Q: What does DFT (r2SCAN) give for ZrIrPtIn (I-4m2)?
A: The colour CIELAB (L*) is 79, the colour CIELAB (a*) is 0.00, the colour CIELAB (b*) is 1 and the colour CIELAB (C*) is 1.

Task: estimate the DFT (r2SCAN) result for Pd₇Pt₂In₃ (Fmmm).
Answer: colour CIELAB (L*) 82, colour CIELAB (a*) -1, colour CIELAB (b*) 4 and colour CIELAB (C*) 4

Q: What does DFT (r2SCAN) give for Ti5Nb5P6 (Amm2)?
A: The colour CIELAB (L*) is 79, the colour CIELAB (a*) is 2, the colour CIELAB (b*) is 1 and the colour CIELAB (C*) is 3.

Q: What does DFT (r2SCAN) give for LaAu11Ga (C2/m)?
A: The colour CIELAB (L*) is 82, the colour CIELAB (a*) is 0.00, the colour CIELAB (b*) is 10 and the colour CIELAB (C*) is 10.

Q: What does DFT (r2SCAN) give for SrPtAl₉ (P6₃/mmc)?
A: The colour CIELAB (L*) is 85, the colour CIELAB (a*) is 2, the colour CIELAB (b*) is -2 and the colour CIELAB (C*) is 3.

Q: What does DFT (r2SCAN) give for Ba₂CaPtO₆ (Fm-3m)?
A: The colour CIELAB (L*) is 33, the colour CIELAB (a*) is 22, the colour CIELAB (b*) is 3 and the colour CIELAB (C*) is 23.

Q: What does DFT (r2SCAN) give for Cu₃AgAu₄ (Pmma)?
A: The colour CIELAB (L*) is 85, the colour CIELAB (a*) is 0.00, the colour CIELAB (b*) is 10 and the colour CIELAB (C*) is 10.